rhombohedral Au<sub>4</sub>In<sub>2</sub>Sb(11-20) surface [R-3m, #166], t<sub>film</sub> = 9.0 Å
functional: PBEsol
average nearest-neighbor distance ⟨d<sub>NN</sub>⟩: 2.738 angstrom
distance between the top and bottom atomic planes of the slab: 7.745 angstrom
closest atom–atom distance: 2.705 angstrom

tetragonal AlB<sub>4</sub>Mn [I-4m2, #119]
functional: r2SCAN
E<sub>form</sub>: -0.08 eV/atom